trigonal Li2Mo3F20 (lithium molybdenum fluoride) in P-3, trigonal / r2SCAN+U+rVV10 / unit cell volume: 326.5 Å³ / number of formula units Z: 1
tetragonal TlSr2NiO5 (thallium strontium nickel oxide) in P4/mmm, tetragonal / r2SCAN / unit cell volume (Z = 1): 120.2 Å³ / volume per atom: 13.36 Å³
rhombohedral BaZrS3 (barium zirconium sulfide) in R-3c, rhombohedral / vdW-DF-C09 / unit cell volume (hexagonal axes): 736.9 Å³ / number of formula units Z: 6 / volume per atom: 24.56 Å³
orthorhombic NaAg4GaO4 (sodium silver gallium oxide) in C2221, orthorhombic / r2SCAN / unit cell volume: 607.2 Å³ / number of formula units Z: 4
tetragonal TaSbO5 in I4mm, tetragonal / SevenNet-l3i5 (machine-learned potential) / unit cell volume (Z = 2): 264.6 Å³
tetragonal In2GaAsN4 in I-4, tetragonal / SevenNet-l3i5 (machine-learned potential) / unit cell volume: 230.0 Å³ / number of atoms in the cell: 16
CsPO2N2H4 in P43212 / r2SCAN / unit cell volume (Z = 4): 485.2 Å³ / volume per atom: 12.13 Å³
MgAgZn2Se4 in Ama2 / r2SCAN / unit cell volume: 781.7 Å³ / number of formula units Z: 4